K2AgPbF8 (#2) by r²SCAN → energy above the convex hull 49 meV per atom, E_coh per atom 3.45 eV atom⁻¹, theoretical density 4.27 g/cm³, ΔEf with SOC -2.225 eV atom⁻¹
FeAsO4 (#74) by r2SCAN+U → energy above the convex hull 13 meV per atom, theoretical density 4.04 g/cm³; vs lab value: FeAsO4 (monoclinic, P21/c): density 4.32 g/cm³ (single crystal, specific gravity)
RbSeO2F (#11) by r²SCAN → energy above the convex hull 0.0 meV per atom, E_coh per atom 3.62 eV atom⁻¹, theoretical density 3.53 g/cm³
NaHgOsO4 (#63) by r2SCAN+rVV10 → energy above the convex hull 152 meV per atom, E_coh per atom 4.16 eV atom⁻¹, theoretical density 5.97 g/cm³, ΔEf with SOC -1.021 eV atom⁻¹
KTl3Co2Cl8 (#164) by r2SCAN+U+rVV10 → energy above the convex hull 78 meV per atom, theoretical density 4.22 g/cm³, ΔEf with SOC -1.167 eV atom⁻¹
pseudo-orthorhombic CaAl2Si2O8 by r²SCAN → energy above the convex hull 4 meV per atom, E_coh per atom 6.42 eV atom⁻¹, theoretical density 2.70 g/cm³; vs lab value: density 2.695 g/cm³ (svyatoslavite, specific gravity)
C15H14Cl2CuN6O2 (#2) by r2SCAN+rVV10 → energy above the convex hull 392 meV per atom, E_coh per atom 4.76 eV atom⁻¹, theoretical density 1.76 g/cm³
BaAcON (#29) by r2SCAN+rVV10 → energy above the convex hull 67 meV per atom, E_coh per atom 5.45 eV atom⁻¹, theoretical density 6.70 g/cm³, ΔEf with SOC -2.028 eV atom⁻¹
Ba2CeSbO6 (#12) by r2SCAN+U → energy above the convex hull 0.0 meV per atom, theoretical density 6.59 g/cm³
RaCuFeCmO5 (P4mm) by r2SCAN+U → energy above the convex hull 0.0 meV per atom, theoretical density 9.11 g/cm³, M_tot 0.00 μB per formula unit, ΔEf with SOC -2.339 eV atom⁻¹
Li2Mn(AsO4)(CO3) (#11) by r2SCAN+U → energy above the convex hull 39 meV per atom, theoretical density 3.17 g/cm³
C9H5AsS2 (#14) by r2SCAN+rVV10 → energy above the convex hull 274 meV per atom, E_coh per atom 5.16 eV atom⁻¹, theoretical density 1.97 g/cm³
Rb3AcBi2Se6 (C2/m) by r2SCAN+rVV10 → energy above the convex hull 3 meV per atom, E_coh per atom 3.61 eV atom⁻¹, theoretical density 5.76 g/cm³, ΔEf with SOC -1.253 eV atom⁻¹
C6H34B20N2O2 (#2) by r2SCAN+rVV10 → energy above the convex hull 183 meV per atom, E_coh per atom 4.39 eV atom⁻¹, theoretical density 1.14 g/cm³
K2InCl5·H2O (Pnma) by r²SCAN → energy above the convex hull 0.0 meV per atom, E_coh per atom 3.30 eV atom⁻¹, theoretical density 2.56 g/cm³
CsZnTiCl6 (#5) by r2SCAN+U+rVV10 → energy above the convex hull 50 meV per atom, theoretical density 2.82 g/cm³